Calculated properties

Al4Sb3N (space group #8) was studied in LDA, where its computed energy band gap equals 0.0 eV. Within HSE06, Na2In2RhO6 (space group C2/m) is found to have a computed energy band gap of 1.3 eV. FrCs2ScF6 (space group #87) was studied in r2SCAN, where its computed energy band gap equals 6.9 eV. Within HISS, PtIn4Ga (space group #123) is found to have a computed energy band gap of 0.0 eV. Within DD-RSH-CAM with spin-orbit coupling, orthorhombic lanthanum rhodate (r2SCAN-optimized structure) is found to have a computed energy band gap of 2.6 eV. As measured, LaRhO3 (Pnma) has a band gap of 1.6 eV. Within LDA, Ta3SnPb2Se6 (space group #189) is found to have a computed energy band gap of 0.0 eV. Tl2CeSbS4 (space group #74) was studied in HSE06, where its computed energy band gap equals 0.8 eV. Within HSE06, Ti3NbAl4 (space group #5) is found to have a computed energy band gap of 0.0 eV. ordered Ba0.6Sr0.4TiO3 (space group #12) was studied in HSEsol, where its computed energy band gap equals 3.3 eV. In experiments on Ba0.6Sr0.4TiO3 (alloy, Pm-3m), the optical gap is 3.1 eV (ceramic, UV-vis absorption). Within PBE0, ordered Cd0.25Hg0.75Te (space group #160) is found to have a computed energy band gap of 0.6 eV. Within r²SCAN+U, NaUVO5 (space group #15) is found to have a computed energy band gap of 0.7 eV. Within r2SCAN, MgHf6Rh5 (space group #71) is found to have a computed energy band gap of 0.0 eV. Within HSE06, Ga2GeO5 (space group #58) is found to have a computed energy band gap of 4.5 eV. Within r2SCAN, Pt3CuAu2 (space group #164) is found to have a computed energy band gap of 0.0 eV. Within HSE06, a randomly mixed alloy of (Bi0.25La0.75)2O2Te (space group #139) is found to have a computed energy band gap of 2.2 eV. sodium phosphide (space group #225) was studied in r2SCAN, where its computed energy band gap equals 1.2 eV. Within HSE06, Cs2PbHgCl6 (space group #139) is found to have a computed energy band gap of 2.2 eV. Within HSE06, BaEuAg2As2 (space group P-3m1) is found to have a computed energy band gap of 0.3 eV. calcium nitride (space group #224) was studied in r²SCANh, where its computed energy band gap equals 2.2 eV. In experiments on Ca3N2 (α, anti-bixbyite, Ia-3), the band gap is 1.55 eV. Within GW (G₀W₀@r²SCAN), CaSn2F6 (space group #2) is found to have a computed energy band gap of 5.8 eV. Bi2Mn2O7 (space group Fd-3m) was studied in r²SCAN+U, where its computed energy band gap equals 1.1 eV. CdIn2GeSb3As (space group #8) was studied in r2SCAN, where its computed energy band gap equals 0.0 eV. C10H8Cl3NOS (space group #2) was studied in HSE06, where its computed energy band gap equals 4.4 eV. NaLu2NbO6 (space group #146) (ordering with R3 symmetry, 75% of pairs unlike) was studied in MS-B86bl, where its computed energy band gap equals 4.2 eV.